DFT results

Calculations on melt-quenched amorphous titanium aluminum zirconium oxide (Ti0.72Al0.22Zr0.06O1.89) with r²SCAN with HSE06's shift (remark: a learned potential made the glass) yield a calculated Tauc gap of 4.011 eV and a refractive index at 633 nm of 2.266. Calculations on N on O's site in Bi4Ge3O12 (space group I-43d) with hybrid DFT (HSE06) yield a transition level above valence band (+1/0) of 0.71 eV, a transition level below conduction band (+1/0) of 4.24 eV, a transition level above valence band (0/-1) of 1.66 eV and a transition level below conduction band (0/-1) of 3.30 eV.